Calculated properties

Q: What does PET-OMat-S (machine-learned potential) give for antiperovskite La3InN?
A: The volume of the conventional unit cell (5 atoms) is 135.9 Å³.

Task: estimate the rVV10 result for Sb4SeS (P-3m1).
Answer: unit cell volume (12 atoms) 348.5 Å³ and volume per atom 29.04 Å³

Q: What does PET-MAD-S 1.6 (machine-learned potential) give for TaCu (P-6m2)?
A: The volume of the conventional unit cell (2 atoms) is 30.40 Å³.

Task: estimate the r²SCAN+rVV10 result for LiAsClF5 (P1).
Answer: cell volume V (8 atoms) 110.7 Å³ and volume per atom 13.84 Å³